Calculated properties

C7H8Cu2N16 in P-1 / r2SCAN+rVV10 / minimum carbon–hydrogen bond distance d_min 1.08 angstrom / N–N nearest-neighbor distance 1.14 angstrom / minimum carbon–nitrogen bond distance d_min 1.34 angstrom / minimum copper–nitrogen bond distance d_min 1.93 angstrom
La2Pd4GeSb3 in P-4m2 / r²SCAN / imaginary part of the interband dielectric function at 3 eV 10 / imaginary part of the interband dielectric function at 5 eV 7.1
Cs3La2CeTe6 in C2/m / r2SCAN+rVV10 shifted to the HSE06 gap / n(589 nm, E ⊥ ab) 2.27 / n (E ∥ b, λ = 589 nm) 2.39 / refractive index n along [100] at λ = 589 nm 2.39
TaPd6Al in P4/mmm, point defect C_i / r²SCAN / binding energy of a single interstitial C atom -2.16 eV / partial atomic volume of a single added C atom 9.6 Å³ / net cell magnetic moment change ΔM for one added C atom 0.00 Bohr magnetons